CuAl5 [P-3m1, no. 164] by r2SCAN meta-GGA => unit cell volume 181.4 Å³, number of atoms in the cell 12, volume per atom 15.12 Å³
Be2GeO4 [R-3] by r2SCAN+rVV10 => cell volume V (hexagonal axes) 1181 Å³, number of atoms in the cell 126
BeSb2 [I4_1/amd, no. 141] by r2SCAN+rVV10 => volume of the unit cell (12 atoms) 309.6 Å³
Cr2WSe5 [P63] by r2SCAN+rVV10 => cell volume V 1357 Å³, number of formula units Z 8, volume per atom 21.20 Å³
C11b Cr2Al [I4/mmm] by r2SCAN meta-GGA => cell volume 74.11 Å³, number of atoms in the cell 6
ScAgZn4 [P6_3mc, no. 186] by PET-OMat-S (machine-learned potential) => unit cell volume (12 atoms) 196.7 Å³
Cd2SeTe [P3m1, no. 156] by MACE-MPA-0 (machine-learned potential) => unit cell volume 134.0 Å³, number of formula units Z 1
V4NiPd2 [Cmmm, no. 65] by HSE06 hybrid DFT => conventional cell volume (14 atoms) 188.3 Å³
NaO3 (sodium ozonide) [I4/mcm, no. 140] by SevenNet-l3i5 (machine-learned potential) => unit cell volume (Z = 8) 408.9 Å³, volume per atom 12.78 Å³
CaFeCoAs2 [I-4m2] by DFT (PBE) => unit cell volume 168.6 Å³, number of atoms in the cell 10, volume per atom 16.86 Å³
Ba3SrHf2S8 [C2, no. 5] by HISS => conventional cell volume (28 atoms) 847.1 Å³
β-LiAg [Pm-3m, no. 221] by PET-MAD-S 1.6 (machine-learned potential) => unit-cell volume 31.21 Å³, number of atoms in the cell 2
monoclinic hafnium tetrafluoride by r2SCAN meta-GGA => unit cell volume 722.4 Å³, number of atoms in the cell 60
Gd2AsO2 [I4/mmm, no. 139] by MACE-MPA-0 (machine-learned potential) => cell volume V 189.4 Å³, number of atoms in the cell 10
InGa3Sb4 [C2, no. 5] by r2SCAN+rVV10 => unit cell volume 1912 Å³, number of formula units Z 8, volume per atom 29.87 Å³
WRu5 [P-62m, no. 189] by DFT (PBEsol) => unit-cell volume (6 atoms) 82.20 Å³
Hf3SiO8 [P-43m, no. 215] by r2SCAN meta-GGA => unit-cell volume (Z = 1) 124.9 Å³
KBa4O5 [Immm] by r2SCAN+rVV10 => cell volume (Z = 2) 411.2 Å³
HfSi (hafnium monosilicide) [Cmmm, no. 65] by DFT (PBE) => unit cell volume 70.88 Å³, number of atoms in the cell 4, volume per atom 17.72 Å³
Hf6InN [R-3] by r2SCAN meta-GGA => volume of the conventional unit cell (hexagonal axes, 24 atoms) 471.4 Å³
Li2MnFeO4 [C2/c, no. 15] by r2SCAN+U => conventional cell volume (Z = 4) 293.1 Å³, volume per atom 9.160 Å³
GeSi5 [P3m1] by MACE-MPA-0 (machine-learned potential) => unit cell volume 125.2 Å³, number of formula units Z 1, volume per atom 20.86 Å³
Ga4SSe3Te2 [R3m, no. 160] by HSE06+D3(BJ) => volume of the conventional unit cell (hexagonal axes) 654.4 Å³, number of formula units Z 3
Pd2Co2GeSi3 [Pm, no. 6] by PET-OMat-S (machine-learned potential) => unit cell volume 110.3 Å³, number of formula units Z 1